Computed values

formula & symmetry & functional & remark & result \\
\hline
VCrS4 & No. 65 & PBE & - & unit cell volume (12 atoms) 212.5 Å³; volume per atom 17.71 Å³ \\
TaN & No. 194 & MACE-MPA-0 (machine-learned potential) & - & volume of the unit cell 43.43 Å³; number of atoms in the cell 4 \\
AgF3 & C2/c & r2SCAN & - & cell volume 454.1 Å³; number of atoms in the cell 32; volume per atom 14.19 Å³ \\
Nb3TaNa4O12 & No. 229 & LDA & - & volume of the conventional unit cell 480.8 Å³; number of formula units Z 2 \\
SrZr(BO3)2 & P63/m & r2SCAN & - & unit cell volume 246.8 Å³; number of atoms in the cell 20 \\
infinite-layer CuCaO2 & - & PBEsol & - & volume of the unit cell 45.88 Å³; number of atoms in the cell 4 \\
SnSi2O6 & No. 5 & PBEsol & - & cell volume (18 atoms) 254.7 Å³ \\
Fe3TiY2Ge4 & No. 21 & MACE-MPA-0 (machine-learned potential) & - & unit cell volume 335.7 Å³; number of atoms in the cell 20; volume per atom 16.79 Å³ \\
TaPb2BiO6 & No. 225 & SevenNet-l3i5 (machine-learned potential) & - & unit cell volume (40 atoms) 636.5 Å³; volume per atom 15.91 Å³ \\
wurtzite MgTe & No. 186 & r2SCAN+rVV10 & - & unit cell volume (4 atoms) 133.7 Å³ \\
FeB2 & No. 11 & r2SCAN & - & unit-cell volume 127.3 Å³; number of atoms in the cell 18; volume per atom 7.070 Å³ \\
enargite-type Cu3PS4 & - & revPBE+D3 & - & volume of the conventional unit cell 263.8 Å³; number of formula units Z 2 \\
PbGeSi4 & P3m1 & PET-OMAD-S (machine-learned potential) & - & cell volume (Z = 2) 279.2 Å³ \\
α-ZnSO4 & - & PBEsol & doubtful: the cell may not be fully relaxed & cell volume (24 atoms) 274.5 Å³ \\
ordered CaTe0.25Se0.75 & No. 166 & r2SCAN & - & cell volume (hexagonal axes, 24 atoms) 663.1 Å³ \\
Ga3Sc & No. 139 & r2SCAN & - & volume of the unit cell (Z = 4) 273.8 Å³ \\
V5Mg7O12 & No. 8 & r2SCAN+U & - & unit cell volume (Z = 2) 462.2 Å³; volume per atom 9.630 Å³ \\
Au3Ni2LaSb4 & No. 6 & r2SCAN+rVV10 & - & unit cell volume (Z = 1) 212.0 Å³ \\
Al2(SeO3)3·6H2O & P-62c & r2SCAN+rVV10 & - & unit-cell volume (Z = 2) 693.8 Å³ \\
Zn2Ag2Sr3As4 & No. 164 & PET-MAD-S 1.6 (machine-learned potential) & - & unit-cell volume (11 atoms) 264.2 Å³ \\
TaMnO4 & No. 12 & r2SCAN+U & - & volume of the conventional unit cell (Z = 4) 307.7 Å³ \\
TiSiO4 & Cmmm & PBEsol & - & unit-cell volume (12 atoms) 109.2 Å³ \\
Sr4As2O & No. 139 & r2SCAN+rVV10 & - & unit cell volume (Z = 2) 379.8 Å³ \\
ordered HfGa0.5Al0.5 & No. 65 & PET-OMAD-S (machine-learned potential) & - & conventional cell volume 144.9 Å³; number of atoms in the cell 8 \\